## Hf3ZrSe8 (space group Amm2)
DFT-PBEsol results
cell volume V (24 atoms): 552.8 Å³

## Cd2TeSe (space group P-4m2)
DFT-PBEsol results
cell volume (4 atoms): 124.6 Å³

## Hg2PdNpO6 (space group C2/m)
r²SCAN+U results
unit-cell volume: 278.0 Å³
number of formula units Z: 2

## MgHgIn (space group P4mm)
DFT (r2SCAN) results
conventional cell volume (Z = 4): 270.7 Å³
volume per atom: 22.56 Å³

## TlYAgTe4 (space group P4/nmm)
r²SCAN+rVV10 results
volume of the conventional unit cell: 410.5 Å³
number of formula units Z: 2

## Ag3In (space group P-3m1)
optB86b-vdW results
unit cell volume: 75.10 Å³
number of atoms in the cell: 4

## In7P4Sb3 (space group R3m)
DFT-PBEsol results
volume of the conventional unit cell (hexagonal axes, 42 atoms): 1225 Å³
volume per atom: 29.16 Å³

## Cs2TiSe3 (space group Cmcm)
r²SCAN+rVV10 results
unit cell volume (Z = 4): 823.0 Å³